First-principles data

Within r2SCAN+U, triclinic Sr₂NiIrO₆ [P1] is found to have an electron effective mass m* of 2.40 mₑ.